## Pb₃MgSe₄ in I4/mmm
MACE-MPA-0 (machine-learned potential) results
unit cell volume (Z = 2): 450.7 Å³

## C₃H₃IN₂O₃ in P2₁/m
HSE06+D3(BJ) results
volume of the unit cell: 317.4 Å³
number of atoms in the cell: 24

## Pt7Si4 in Imm2
PET-OMat-S (machine-learned potential) results
unit cell volume: 330.5 Å³
number of formula units Z: 2
volume per atom: 15.02 Å³

## Fe2ZrO5 in Cmcm
r2SCAN+U results
unit cell volume (32 atoms): 397.4 Å³
volume per atom: 12.42 Å³

## ZrNb2Pt in P42/mmc
LDA results
cell volume (8 atoms): 140.2 Å³

## La2HgSnO6 in P4/mmm
MACE-MPA-0 (machine-learned potential) results
unit-cell volume: 149.3 Å³
number of atoms in the cell: 10

## HgS in P63mc
Stillinger-Weber (force field) results
volume of the unit cell (8 atoms): 201.0 Å³

## pyrite-type TiO₂
rigid-ion Morse (force field) results
cell volume V (Z = 4): 119.1 Å³

## rock-salt NbC in Fm-3m
LDA results
remark: doubtful: the pseudopotential, basis or grid may have caused an error
cell volume V: 88.36 Å³
number of formula units Z: 4

## Cu₄B₄S₇ in C2
r2SCAN results
unit cell volume: 410.4 Å³
number of atoms in the cell: 30

## CsTi₃Bi₅ in P6/mmm
AM05 results
unit cell volume: 279.4 Å³
number of formula units Z: 1

## MnCoIr₂ in I4/mmm
r2SCAN results
unit-cell volume (Z = 2): 106.1 Å³

## L12 MnNi₃
MEAM (force field) results
cell volume V: 45.15 Å³
number of atoms in the cell: 4

## Pu₃F₈ in Pm3̄m
r2SCAN results
unit-cell volume (11 atoms): 188.1 Å³

## Li2Zn3O4 in P-4m2
r2SCAN results
unit cell volume (18 atoms): 189.7 Å³

## LaYInCd in F-43m
LDA results
cell volume V: 422.5 Å³
number of atoms in the cell: 16